Simulation summary

Formula; Space group; Functional; Result
rhombohedral CsTl3F4; R3m, no. 160; r²SCAN; cell volume V (hexagonal axes, Z = 3) 589.2 Å³
hexagonal SrCa2(O2)3; P63/mmc, no. 194; r²SCAN; conventional cell volume (Z = 2) 270.4 Å³
orthorhombic cesium tellurate; Pnma, no. 62; PBE0; "volume of the unit cell 696.6 Å³; number of atoms in the cell 28"
monoclinic tantalum disilicide; C2/m, no. 12; r²SCAN; "cell volume 195.6 Å³; number of formula units Z 4; volume per atom 16.30 Å³"
tetragonal Tl2CdSnTe4; I-42m, no. 121; r²SCAN+rVV10; unit cell volume (Z = 2) 525.1 Å³
trigonal TlGaSSe; P3m1, no. 156; HSE06+D3; "volume of the conventional unit cell 104.8 Å³; number of atoms in the cell 4"
tetragonal CaAl4; I4/mmm, no. 139; PBEsol; cell volume (10 atoms) 207.0 Å³
cubic CuZnO2; F-43m, no. 216; revPBE; "volume of the conventional unit cell 789.4 Å³; number of atoms in the cell 64"